Calculated properties

r2SCAN run on HfZn2Ge2 (Cmcm) finished: B0 = 111 GPa
PET-OMAD-S (machine-learned potential) run on TiV2Ga3 (Cmmm), +2.4% [010] uniaxial strain, lateral dimensions fixed finished: lowest q = 0 optical phonon frequency ν_opt (minus sign if imaginary) = 158.9 cm-1
r2SCAN run on Cs2Cd3Te4 (Ibam) finished: net magnetization = 0.00 Bohr magnetons per atom
r²SCANh+SOC run on MgGa2HfO6 (R3), -1.2% uniaxial strain along [11-20] finished: calculated minimum direct band gap = 5.312 eV
r²SCAN with HSE06 band edges run on K2Zn(H2P2O7)2·2H2O (P-1), neodymium dopant on a zinc site, under the most favorable growth conditions for the defect finished: formation energy in the +1 charge state with the Fermi level at the valence band maximum = -1.26 eV, formation energy in the 0 charge state with the Fermi level at the valence band maximum = 4.67 eV, formation energy in the -1 charge state with the Fermi level at the valence band maximum = 8.94 eV, formation energy in the -2 charge state with the Fermi level at the valence band maximum = 16.43 eV
HSE06 run on TiHfB2 (Amm2) finished: mean atomic volume = 11.7 Å^3/atom
r2SCAN run on ZrPdAuGa (F-43m) (remark: elastically unstable) finished: elastic stiffness C11 = 150 GPa, elastic stiffness C12 = 154 GPa, elastic stiffness C44 = 26.5 GPa
r2SCAN run on Rb2Rh3S4 (Fmmm) finished: mean atoms-in-molecules (AIM) charge on Rb = 0.82 e, mean atoms-in-molecules (AIM) charge on Rh = 0.32 e, mean atoms-in-molecules (AIM) charge on S = -0.65 e